{"compound": "InB₄O₇", "space_group": "Pmn2₁", "method": "r²SCAN and HSE06", "centre of the most intense infrared absorption band [cm-1]": 739, "integrated intensity of the strongest infrared absorption band [km/mol]": 1755, "total integrated IR intensity [km/mol]": 13072, "highest LO frequency of the IR-active modes [cm-1]": 1320}